{"formula": "PuCu2ErO2S2", "sg": "P4mm", "xc": "r2SCAN", "energy above the convex hull [meV/atom]": 52, "density [g/cc]": 8.62}
{"formula": "CrCsTeO6", "sg": "P312", "xc": "r2SCAN", "energy above the convex hull [meV/atom]": 103, "cohesive energy [eV per atom]": 4.17, "density [g/cc]": 4.45, "spin-orbit-corrected formation energy per atom [eV per atom]": -1.552}
{"formula": "CsAgV2Cl8 (cesium silver vanadium chloride)", "sg": "P-3", "xc": "r²SCAN+U+rVV10", "energy above the convex hull [meV/atom]": 89, "density [g/cc]": 3.14}
{"formula": "La3NiSi2 (lanthanum nickel silicide)", "sg": "Pnma", "xc": "r2SCAN", "energy above the convex hull [meV/atom]": 0.0, "cohesive energy [eV per atom]": 5.00, "density [g/cc]": 5.73}
{"formula": "BiNaSi2O6", "sg": "C2/c", "xc": "r2SCAN", "energy above the convex hull [meV/atom]": 20, "cohesive energy [eV per atom]": 5.44, "density [g/cc]": 5.06, "spin-orbit-corrected formation energy per atom [eV per atom]": -2.421}
{"formula": "Li2NaSbCl8", "sg": "P-1", "xc": "r²SCAN+rVV10", "energy above the convex hull [meV/atom]": 69, "cohesive energy [eV per atom]": 2.95, "density [g/cc]": 2.46, "spin-orbit-corrected formation energy per atom [eV per atom]": -1.477}
{"formula": "Cs3Ho2ScTe6 (cesium holmium scandium telluride)", "sg": "C2/m", "xc": "r²SCAN+rVV10", "remark": "4f levels left out", "energy above the convex hull [meV/atom]": 5, "density [g/cc]": 5.70, "spin-orbit-corrected formation energy per atom [eV per atom]": -1.579}
{"formula": "TcCsH2F8", "sg": "P-1", "xc": "r2SCAN", "energy above the convex hull [meV/atom]": 0.0, "cohesive energy [eV per atom]": 3.85, "density [g/cc]": 3.44}